DFT results

GaRh3Y2 in R-3m; DFT (r2SCAN); enthalpy of formation -0.9 eV/atom
Sc4CoCu3 in Pmm2; DFT (r2SCAN) (remark: doubtful: it includes the strain energy of another functional's geometry); enthalpy of formation -0.2 eV/atom
Cl16Mn3Sn5 in P1; r2SCAN+U+rVV10; enthalpy of formation -1.3 eV/atom
V3O5 in P-1; r2SCAN+U; enthalpy of formation -2.5 eV/atom [measured: V3O5 (P2/c): formation enthalpy -1933 kJ/mol, or -2.5043 eV/atom (298 K)]
Rh2Ge in P-62m; PET-OMAD-S (machine-learned potential); enthalpy of formation -0.4 eV/atom
AgCdP2Sc in P3m1; DFT (r2SCAN); enthalpy of formation -0.6 eV/atom
NbMnIrAl in F-43m; DFT (LDA); enthalpy of formation -0.5 eV/atom
GeSbTa5W17 in P4mm; DFT (r2SCAN); enthalpy of formation 0.1 eV/atom
Ti2TaMoGeSi in P4mm, 1 + 1 superlattice; DFT (r2SCAN); enthalpy of formation -0.4 eV/atom
C2H6MnO6 in P21/c; r2SCAN+U+rVV10; enthalpy of formation -1.2 eV/atom
Al6Os4SiZn in P1; DFT (r2SCAN); enthalpy of formation -0.5 eV/atom
LiO4Re in P-1; DFT (r2SCAN); enthalpy of formation -2.0 eV/atom [measured: LiO4Re (phase not stated): formation enthalpy -253.4 kcal/mol (298 K)]
Al2Ba3Mg7 in R-3m; DFT (r2SCAN); enthalpy of formation -0.1 eV/atom
Co2O8OsPa in Cmmm; r2SCAN+U; enthalpy of formation -2.0 eV/atom
Cu5Au2Zn4 in C2/m; DFT (r2SCAN); enthalpy of formation -0.1 eV/atom
Cs4Hg3Zn3Si2Se12 in C2/c; DFT (r2SCAN); enthalpy of formation -0.9 eV/atom
C2Mo3 in Cmcm; DFT (r2SCAN); enthalpy of formation -0.1 eV/atom [measured: C2Mo3 (phase not stated): formation enthalpy -64 kJ/mol]
Hf4N4VZr in Cm; MACE-MPA-0 (machine-learned potential); enthalpy of formation -1.4 eV/atom
Ca3SrTe4 in Cmmm; DFT (PBEsol); enthalpy of formation -1.7 eV/atom
AlAu2Pt in I4/mcm; hybrid DFT (HSE06); enthalpy of formation -0.4 eV/atom
AcDyPdTe3 in P21/m; r2SCAN+rVV10; enthalpy of formation -1.5 eV/atom
Cd2Mg2SSe2Te in Amm2; optB86b-vdW (remark: doubtful: it includes the strain energy of another functional's geometry); enthalpy of formation -0.9 eV/atom
S3Y8 in R-3m; SevenNet-0 (machine-learned potential); enthalpy of formation -1.1 eV/atom
Cl4Cs3I3Pb2 in Immm; r2SCAN+rVV10; enthalpy of formation -1.6 eV/atom